{"compound": "ScAgSn", "space_group": "P-62m", "method": "r2SCAN", "K_0 [GPa]": 87}